{"formula": "C₃H₅KN₂O₅", "sg": "No. 58", "xc": "r²SCAN+rVV10", "energy above hull [meV/atom]": 56, "cohesive energy [eV/atom]": 4.72, "density [g/cm³]": 1.97}
{"formula": "triclinic CaGe₂O₅", "case": "Ca-on-Ge antisite defect (Ca(Ge)), site 1a at 0 0 0", "xc": "DD-RSH-CAM", "transition level above valence band (+1/-1) [eV]": 1.49, "transition level below conduction band (+1/-1) [eV]": 4.86, "transition level above valence band (-1/-2) [eV]": 3.05, "transition level below conduction band (-1/-2) [eV]": 3.30}
{"formula": "CsPb₂O₄", "sg": "No. 160", "xc": "r²SCAN shifted to the HSE06 gap", "refractive index at long wavelengths": 2.04, "electronic permittivity": 4.17, "refractive index at 589 nm": 2.16, "birefringence at long wavelengths": 0.033, "birefringence at 589 nm": 0.017, "Abbe number": 9.4}
{"formula": "Tl2CuPdCl6", "sg": "I4/mmm", "xc": "r²SCAN", "nearest neighbours (Cu–Cl) [Å]": 2.31, "nearest neighbours (Pd–Cl) [Å]": 2.41, "nearest neighbours (Tl–Cl) [Å]": 3.45}
{"formula": "RbKZnPb", "sg": "Amm2", "xc": "r²SCAN", "hole mass (along b) [m_e]": 0.66, "hole mass (along a) [m_e]": 0.87, "hole mass (along c) [m_e]": 2.8}
{"formula": "SrMgAg2In2", "sg": "P-3m1", "xc": "HSE", "lowest optical phonon at the zone centre (negative if imaginary) [cm⁻¹]": 47.11}
{"formula": "CoNiRhPt", "sg": "No. 119", "xc": "r²SCAN", "shear modulus [GPa]": 108, "Young's modulus [GPa]": 279, "Poisson ratio": 0.30, "density [g/cm³]": 13.3, "hydrostatic bulk modulus [GPa]": 230, "universal anisotropy index": 0.82}
{"formula": "Pd₁₃Pt₃", "sg": "No. 38", "xc": "r²SCAN", "volume [Å³ per atom]": 15.0}
{"formula": "YHf₂N₃", "sg": "No. 164", "xc": "the Boltzmann equation for a metal (r²SCAN, scaled by Ziman's formula, with PBEsol's spin-orbit correction)", "phonon-limited resistivity at 77 K by Ziman's formula [μΩ cm]": 1.61}
{"formula": "VMo₃Se₈", "sg": "No. 187", "xc": "r²SCAN+rVV10", "bulk over shear modulus": 1.73, "longitudinal sound speed [km/s]": 3.60, "transverse sound speed [km/s]": 2.06, "mean sound speed [km/s]": 2.28, "Debye temperature [K]": 248, "minimum lattice thermal conductivity [W/(m K)]": 0.57}
{"formula": "In2Al4Se3S3", "sg": "Cm", "xc": "r²SCAN+rVV10", "mean electron mass [electron masses]": 0.56}
{"formula": "Nb₂WSi₆", "sg": "No. 21", "xc": "r²SCAN", "mean Bader charge (Nb) [e]": 0.89, "mean Bader charge (W) [e]": 0.21, "mean Bader charge (Si) [e]": -0.33}
{"formula": "CsPdBr3", "sg": "C2/m", "case": "+1.5% biaxial strain in the (100) plane", "xc": "r²SCAN", "volume [Å³ per atom]": 38.0}
{"formula": "Mo₁₅S₁₉", "sg": "No. 176", "xc": "r²SCAN+DMFT at 600 K with a fixed double counting", "magnetic ions' share of the states at the poorer edge of the gap by DMFT, taken as 0 if there is no gap or a wide band sets it [%]": 0.00}
{"formula": "Pm3̄m AuZn(110) on top of P6₃/m praseodymium bromide (101̄0)", "xc": "r²SCAN+rVV10", "shortest distance across [Å]": 2.57, "interface dipole [eV]": 0.350}
{"formula": "LiCd₂AlSe₄", "sg": "No. 82", "xc": "GGA-PBEsol", "hole mass (harmonic mean over directions) [m_e]": 0.422, "shear modulus (Hill average) [GPa]": 16.51, "Young's modulus (Hill average) [GPa]": 44.14, "elastic constant C11 [GPa]": 58.85, "elastic constant C12 [GPa]": 39.67}
{"formula": "ordered Ta₀.₅Nb₂.₅Ir", "sg": "No. 139", "xc": "LDA (VWN)", "density of states within about 0.2 eV of the Fermi level [states/eV per atom]": 0.844}
{"formula": "Sr₂UAmO₆", "sg": "No. 14", "xc": "r²SCAN+U", "net moment [μB per atom]": 0.70}
{"formula": "Ta₂NbC₂", "sg": "No. 15", "case": "Ni interstitial defect (Niᵢ)", "xc": "r²SCAN", "binding energy of one added Ni atom [eV]": -2.03, "volume that one added Ni atom takes up [Å³]": 12.0, "change of the cell's net moment with one Ni atom added [μB]": 0.00}
{"formula": "Mg₄PtZn₂", "sg": "No. 166", "xc": "r²SCAN", "absorption of a small sphere in water (400 to 700 nm) [μm²/μm³]": 14, "absorption of a small sphere in water (700 to 1350 nm) [μm²/μm³]": 3.6}
{"formula": "Mg₅Pd", "sg": "No. 51", "xc": "r²SCAN", "colour CIELAB (L*)": 93, "colour CIELAB (a*)": 0.00, "colour CIELAB (b*)": 2, "colour CIELAB (C*)": 2}
{"formula": "MoPt3", "sg": "P63/mmc", "xc": "GGA-PBEsol", "lowest optical phonon at the zone centre (negative if imaginary) [cm⁻¹]": 76.18}
{"formula": "P63/mmc NiAs(10-10) on Pbca HfO2(011)", "xc": "r²SCAN+rVV10 with HSE06 band edges", "remark": "this method failed a lab check: a barrier's change between two metals on one substrate", "electron barrier [eV]": 2.42, "hole barrier [eV]": 3.58}
{"formula": "IrIn", "sg": "No. 12", "xc": "r²SCAN", "absorption of a small sphere in water (400 to 700 nm) [μm²/μm³]": 19, "absorption of a small sphere in water (700 to 1350 nm) [μm²/μm³]": 5.6}
{"formula": "Au₉Si₂O₈(NO₃)", "sg": "No. 1", "case": "(111̄) facet", "xc": "r²SCAN", "surface energy [J/m²]": 0.24}
{"formula": "amorphous Te₃₃.₃₃O₆₆.₆₇ (at.%)", "case": "Mo-for-Te substitution (Mo(Te))", "xc": "HSE", "remark": "this method missed its lab check; a learned potential made the glass; only 2 of 6 sites gave a value", "standard deviation over sites of the vertical level above valence band (charge 0 to -1) [eV]": 0.01}
{"formula": "NiCu7", "sg": "Fm-3m", "case": "dilute V solute", "xc": "r²SCAN", "remark": "it replaces Cu; with a chemical potential of 0.0 eV for the replaced atom", "heat of solution from its element [eV]": 0.41}
{"formula": "C15H9BrN2O3S", "sg": "P-1", "xc": "r²SCAN+rVV10", "quadrupole coupling size (Br) [MHz]": 563, "highest NQR line (Br) [MHz]": 283}
{"formula": "La6UO12", "sg": "R-3", "xc": "r²SCAN", "energy above hull [meV/atom]": 0.0, "cohesive energy [eV/atom]": 7.06, "density [g/cm³]": 6.62, "formation energy with spin-orbit coupling [eV/atom]": -3.747}
{"formula": "Ca₂MgNiGa₆", "sg": "No. 164", "xc": "r²SCAN", "electrons per atom (filled shells, Ni 3d)": 8.9, "band centre from the Fermi level (filled shells, Ni 3d) [eV]": -2.28, "electrons per atom (filled shells, Ga 4s)": 1.3, "band centre from the Fermi level (filled shells, Ga 4s) [eV]": -6.21, "electrons per atom (filled shells, Ga 4p)": 2.5, "band centre from the Fermi level (filled shells, Ga 4p) [eV]": -2.91}
{"formula": "CoP2O6", "sg": "C2/c", "case": "at 300 K", "xc": "r²SCAN+U", "isochoric heat capacity [MJ/(m³ K)]": 2.22}
{"formula": "MgGeN₂ (magnesium germanium nitride)", "sg": "No. 8", "case": "H interstitial defect (Hᵢ), in the growth that favours it most", "xc": "r²SCAN with HSE06 band edges", "formation energy with Fermi level in mid gap [eV]": 0.95}